{"compound": "WPt2S2Se4", "space_group": "P3m1", "method": "r²SCAN+rVV10", "lowest optical-branch frequency at the BZ center (negative for an imaginary mode) [1/cm]": 21.60}